First-principles data

hexagonal Ta2CS in P63/mmc, no. 194; r2SCAN+rVV10; total spin moment 0.00 μB/formula unit
hexagonal Be2Mn3W3B in P-62m, no. 189; r²SCAN; magnetic moment per formula unit 0.00 μB
monoclinic Nb3KS6 in P21/m, no. 11; GGA-PBEsol; total magnetic moment per formula unit 0.00 μB
monoclinic NbSc15Ge32 in Cm, no. 8; r²SCAN; magnetic moment 0.00 μB per formula unit
monoclinic ZrCrAgS4 in P2/m, no. 10; GGA-PBEsol (remark: other calculations of this phase find no net moment); total spin moment per formula unit 2.98 μB
orthorhombic AgCo3Ba2O6 in Fmmm, no. 69; PBE+U; magnetic moment 0.00 μB per formula unit
tetragonal CaF2 in P42/mnm, no. 136; r²SCAN; net magnetisation 0.00 μB per formula unit
CoBeB in P-62m; r²SCAN; net magnetic moment 0.00 μB per formula unit
cubic AgCo4Sc in F-43m, no. 216; r²SCAN; magnetic moment 6.10 μB/formula unit
rhombohedral CuNi2C2 in R-3m, no. 166; r²SCAN; magnetic moment per formula unit 0.00 μB
tetragonal Ni4Fe in I4/m, no. 87; GGA-PBEsol; magnetic moment 5.04 μB/formula unit
triclinic OsMo11Si24 in P1, no. 1; r²SCAN; magnetic moment 0.00 μB/formula unit
HfAs2Se2 in R-3m; r2SCAN+D4; net magnetisation 0.00 μB per formula unit
V2MoTe6 in P-6m2; rev-vdW-DF2 (remark: another spin order may be lower); magnetic moment per formula unit 1.77 μB
tetragonal Sc2CaSrSb2S2 in I4/mmm, no. 139; r²SCAN; total magnetic moment per formula unit 0.00 μB
K2AgSbCl6 in P21/c; r2SCAN+rVV10; total magnetic moment 0.00 μB/formula unit
Heusler Au2ZrIn in Fm-3m; GGA-PBE; magnetic moment 0.00 μB/formula unit
orthorhombic PtK2H2 in Fddd, no. 70; r²SCAN; magnetic moment per formula unit 0.00 μB
tetragonal NiMgK2F6 in P4/mmm, no. 123; r2SCAN+rVV10 (remark: other calculations of this phase find no net moment); net magnetic moment 2.0 μB/formula unit
monoclinic AlFePa in C2/m, no. 12; r²SCAN; total magnetic moment 0.00 μB per formula unit
monoclinic BaS2C2N2 in C2/c, no. 15; r²SCAN; net magnetic moment per f.u. 0.00 μB
trigonal Be2WC2 in P-3m1, no. 164; r²SCAN; magnetic moment 0.00 μB per formula unit
Ni5Pt3 in P3m1; GGA-PBEsol; magnetic moment 4.25 μB/formula unit
orthorhombic PbCoGdSi2 in Aem2, no. 39; PBEsol+U+SOC (remark: another spin order may be lower); net moment per formula unit 7.00 μB